First-principles data

formula, symmetry, theory, result
YNiC₂, No. 38, MS2, unit cell volume 96.32 Å³; number of formula units Z 2; volume per atom 12.04 Å³
TaTi₂Mo₃Al₂, No. 5, r2SCAN, unit cell volume 253.9 Å³; number of formula units Z 2